HSE06 with spin–orbit coupling predicts that hole transport in SrSn$_4$Te$_5$ in Immm has a Seebeck coefficient α for a doping density of 1e+18/cm³ at 600 K of 418 uV/K, a Seebeck coefficient α for a doping density of 1e+19/cm³ at 600 K of 258 uV/K, a Seebeck coefficient α for a doping density of 1e+20/cm³ at 600 K of 159 uV/K and a Seebeck coefficient α for a doping density of 1e+21/cm³ at 600 K of 56 uV/K. HSE06 with spin–orbit coupling gives hole transport in lithium monophosphide in P2$_1$/c a Seebeck coefficient α for a doping density of 1e+18/cm³ at 600 K of 630 uV/K, a Seebeck coefficient α for a doping density of 1e+19/cm³ at 600 K of 432 uV/K, a Seebeck coefficient α for a doping density of 1e+20/cm³ at 600 K of 241 uV/K and a Seebeck coefficient α for a doping density of 1e+21/cm³ at 600 K of 89 uV/K.